First-principles data

* orthorhombic ordered Ge₀.₅Si₂.₅C (space group Pmm2): LDA volume 14.6 Å³/atom
* tetragonal TiV₄Cr (space group P4/mmm): r2SCAN mean Bader basin volume (Ti) 12.4 Å³, mean Bader basin volume (V) 14.4 Å³, mean Bader basin volume (Cr) 14.5 Å³
* hexagonal La₃AgSiSe₇ (space group P6₃), Ag-on-La antisite, in the growth environment that most promotes this defect: r2SCAN with HSE06 band edges formation energy with Fermi level in mid gap 0.64 eV
* monoclinic ordered BeSiAs₀.₅P₁.₅ (space group C2): r2SCAN (remark: signs depend on the cell's orientation) second-harmonic coefficient (d16) -17.0 pm/V, second-harmonic coefficient (d14) 14.8 pm/V, second-harmonic coefficient (d23) 14.7 pm/V, second-harmonic coefficient (d22) -0.79 pm/V
* monoclinic CdMg₂S₂O (space group Cm): HSE06 theoretical band gap 1.73 eV
* SrLa4Pt4 (space group Pnma): r2SCAN net moment 0.00 μB/atom
* UPSe (space group P4/nmm): r2SCAN unscreened plasma energy of free electrons 3.71 eV, least unscreened plasma energy over polarisations 0.41 eV, lowest plasmon 17.96 eV, sunlight absorbed by an opaque piece 55 %, daylight through a 10 nm film 57 %, width of hyperbolic range 0.04 eV
* orthorhombic ordered Cd₀.₂Zn₀.₈Te₀.₈S₀.₂ (space group Imm2): r2SCAN+rVV10 hole mass (along a) 0.16 m_e, hole mass (along c) 0.61 m_e, hole mass (along b) 28 m_e
* orthorhombic SrMgIn₂ (space group Pnma): r2SCAN+rVV10 net moment 0.00 μB/atom
* orthorhombic La₃BiO₇ (space group Cmcm): r2SCAN volume 16.0 Å³/atom
* tetragonal AuI(001) deposited on cubic KMgF₃(100): r2SCAN+rVV10 work of separation 0.22 J/m², shortest distance across 3.19 Å, interface dipole -0.01 eV
* orthorhombic SrGdCuTe₃ (space group Cmcm): r2SCAN+rVV10 distance to the next valence band of its spin 0.00 eV
* MoCrNiRu (space group Pmmm): r2SCAN largest spin moment within a sphere 1.84 μB
* lammerite-β (copper(II) arsenate): r2SCAN+U mean Bader charge (Cu) 1.31 e, mean Bader charge (As) 2.85 e, mean Bader charge (O) -1.20 e
* hexagonal zirconium disulfide (ZrS₂) (space group P6₃mc), ε_[112̄0] = +1%, uniaxial: HSE06+D3 lowest optical phonon at the zone centre (negative if imaginary) 16.33 cm⁻¹
* monoclinic gallium(III) sulfide, Ga 2p core electrons, reference: gallium, in space group 64: r2SCAN binding energy from the valence band top 1117.02 eV, binding energy shift 0.62 eV, initial state part of the shift -0.54 eV, screening part of the shift 1.16 eV